Calculated properties

| compound | observed | method | remark | result |
|---|---|---|---|---|
| I-42d ZnSnP2(110) on I-42d AgInS2(110) | - | DFT-HSE06 | not checked against measurements | valence offset (film less substrate) 0.54 eV; conduction offset (film less substrate) 0.81 eV |
| PbSe(100) (Fm$\bar{3}$m)/InGaP$_{2}$(100) (P$\bar{4}$m2) [zincblende (110)] | - | r2SCAN+rVV10 with HSE06 band edges | - | valence offset (film less substrate) 0.352 eV |
| Pbcn CaNb2O6(100) on Fd-3m ZnGa2O4(111) | - | r2SCAN+rVV10 with HSE06 band edges | - | valence offset (film less substrate) -1.25 eV; conduction offset (film less substrate) -0.39 eV |
| Bi$_{4}$Ge$_{3}$O$_{12}$(110) (I$\bar{4}$3d)/LaAlO$_{3}$(11$\bar{2}$0) (R$\bar{3}$c) | - | r2SCAN+rVV10 with HSE06 band edges | - | valence offset (film less substrate) -0.92 eV |
| CaF$_{2}$(111) (Fm$\bar{3}$m)/Li$_{3}$P(0001) (P6$_{3}$/mmc) | - | r2SCAN+rVV10 with HSE06 band edges | - | valence offset (film less substrate) -6.86 eV; conduction offset (film less substrate) 1.35 eV |
| F-43m CuCl(110) on F-43m SiGe(110), fit 2 | - | r2SCAN+rVV10 with dielectric-dependent hybrid r2SCAN band edges | this method missed its lab check | valence offset (film less substrate) -1.15 eV; conduction offset (film less substrate) 0.88 eV |
| ScAlN$_{2}$(010) (Pmc2$_{1}$) [wurtzite (10-10)]/Si(100) (Fd$\bar{3}$m), lattice match 4 | - | r2SCAN+rVV10 with HSE06 band edges | - | valence offset (film less substrate) -2.44 eV; conduction offset (film less substrate) 0.657 eV |
| Ge(100) (Fd$\bar{3}$m)/BaTiO$_{3}$(100) (P4mm) | the interface of Ge with BaTiO3: conduction band offset = 0.1 eV (in size, approximate; epitaxial a-axis film on Ge with half-monolayer Sr template) | r2SCAN+rVV10 with HSE06 band edges | - | valence offset (film less substrate) 3.16 eV; conduction offset (film less substrate) 0.54 eV |
| Cmcm Al2TiO5(010) on C2/m MgMoO4(010) | - | r2SCAN+rVV10 with HSE06 band edges | - | valence offset (film less substrate) -0.50 eV; conduction offset (film less substrate) -0.89 eV |
| RuAs$_{2}$(101) (Pnnm)/Li$_{3}$TaO$_{4}$(001) (C2/c) | - | r2SCAN+rVV10 with HSE06 band edges | - | valence offset (film less substrate) 3.37 eV; conduction offset (film less substrate) -1.79 eV |
| CaCd$_{2}$Sb$_{2}$(0001) (P$\bar{3}$m1)/Si(111) (Fd$\bar{3}$m) | - | r2SCAN+rVV10 with HSE06 band edges | - | valence offset (film less substrate) 0.447 eV; conduction offset (film less substrate) -0.0891 eV |
| ZnGa$_{2}$Se$_{4}$(100) (I$\bar{4}$)/BaO(100) (Fm$\bar{3}$m) | - | r2SCAN+rVV10 with HSE06 band edges | - | valence offset (film less substrate) -1.71 eV; conduction offset (film less substrate) -2.51 eV |
| MoSe$_{2}$(0001) (P6$_{3}$/mmc)/Ba$_{5}$Ta$_{4}$O$_{15}$(0001) (P$\bar{3}$m1) | - | r2SCAN+rVV10 with HSE06 band edges | - | valence offset (film less substrate) 0.76 eV; conduction offset (film less substrate) -2.18 eV |
| CoAsS(100) (Pca2$_{1}$)/MoSe$_{2}$(0001) (P6$_{3}$/mmc), lattice match 2 | - | r2SCAN+rVV10 with HSE06 band edges | - | valence offset (film less substrate) -0.597 eV; conduction offset (film less substrate) -0.214 eV |
| 4H SiC(11$\bar{2}$0)/SiO$_{2}$(10$\bar{1}$0) (P3$_{2}$21) | - | r2SCAN+rVV10 with HSE06 band edges | - | valence offset (film less substrate) 3.00 eV; conduction offset (film less substrate) -1.72 eV |
| I-42d AgInTe2(001) on F-43m CdTe(100), fit 2 | - | r2SCAN+rVV10 with dielectric-dependent hybrid r2SCAN band edges | not checked against measurements | valence offset (film less substrate) 0.47 eV; conduction offset (film less substrate) -0.22 eV |